## orthorhombic K2Se5 in P2_12_12_1
r2SCAN+rVV10 results
electron effective mass m_e* along the c direction: 0.54 mₑ
electron effective mass along [100]: 1.3 mₑ
b-axis electron effective mass: 1.4 mₑ

## monoclinic Mg7Eu6H26 in C2/m
r2SCAN results
effective electron mass at 10° to the a direction: 0.76 mₑ
b-axis electron effective mass: 0.81 mₑ
m_e* at 10° from the ab-plane normal: 7.4 mₑ